Simulation summary

At the r²SCAN+rVV10 level, RbSmSe2 in R-3m (at 300 K) shows a median mean free path (MFP) of heat-conducting phonons of 17 nm, a median group velocity of heat-carrying phonons of 1.7 km s⁻¹ and a median lifetime of heat-carrying phonons of 10 ps. According to r2SCAN, Al2GeO5 in Cmcm (at 600 K) has a median mean free path (MFP) of heat-conducting phonons of 24 nm, a median group velocity of heat-carrying phonons of 4.5 km s⁻¹ and a median lifetime of heat-carrying phonons of 4.0 ps.